Computed values

crystal & symmetry & case & functional & remark & result \\
\hline
SrCaMgAsP & Cmc2_1, orthorhombic & - & HSE06 + spin-orbit coupling & - & intrinsic carrier conc. (T = 900 K) 1.1e+15 cm^-3 \\
PdCuAu & I4mm, tetragonal & - & DFT-r2SCAN & - & rigidity modulus 40.3 GPa; E 112 GPa; negative ratio of transverse to axial strain 0.39; volumetric mass density 13.9 g/cc; modulus of hydrostatic compression 168 GPa; Ranganathan–Ostoja-Starzewski anisotropy index 5.3 \\
TmIr & Pm-3m, cubic & - & DFT-r2SCAN & - & formation energy per atom -1.03 eV atom⁻¹ \\
beta-gallium oxide & - & carbon at the oxygen position next to hafnium at the gallium position & DFT-HSE06 & shallow levels aren't counted & minimum stable charge -1 e \\
MgAg5 & P-62m, hexagonal & - & DFT-r2SCAN & - & volume per atom 17.4 Å3/atom \\
Sr3Al3N5 & P-1 & holes & r2SCAN + spin-orbit coupling & - & (PF/τ)_max (300 K) 11 ×10¹⁰ W/(m K² s); (PF/τ)_max (600 K) 13 ×10¹⁰ W/(m K² s); (PF/τ)_max (900 K) 14 ×10¹⁰ W/(m K² s) \\
MgPbSSe & P4/mmm, tetragonal & on the lattice of MgCdSSe & PET-MAD-S 1.6 (machine-learned potential) & - & lowest zone-center optical phonon frequency (negative if imaginary) 65.94 1/cm \\
Ti5ZnGa4 & P4/mmm, tetragonal & - & DFT-r2SCAN & - & Ti 3d PDOS at E_F (states/eV/Ti atom) 0.83; Zn 3d PDOS at E_F (states/eV/Zn atom) 0.013; Ga 4s PDOS at E_F (states/eV/Ga atom) 0.011; Ga 4p PDOS at E_F (states/eV/Ga atom) 0.14 \\
BaMgSnTe3 & P21/m & - & r2SCAN+rVV10 & - & m*_DOS (electrons) 1.1 m₀; effective density of states at the conduction band edge at 300 K 2.7e+19 cm^-3; ΔE to next CB 0.17 eV; hole effective mass m_p* 0.57 m₀; density of states effective mass of holes 1.6 m₀; hole effective density of states (Nv) at 300 K 4.9e+19 cm^-3 \\
LiThNS & P4/nmm, tetragonal & - & DFT-HSE06 & - & calculated lowest direct bandgap 3.28 eV; bandgap calculated with spin–orbit coupling (SOC) 3.06 eV; calculated lowest direct energy gap with spin–orbit effects 3.17 eV \\
CuTi4Se8 & F-43m, cubic & - & r2SCAN + spin-orbit coupling & - & Ti orbital moment for magnetization along the a axis -0.003 μB \\
BaMnOsO6 & P-31c, trigonal & - & DFT-PBEsol & - & maximum site-projected spin moment 2.381 μB; energy relative to the ordered P312 structure -0.169 meV atom⁻¹ \\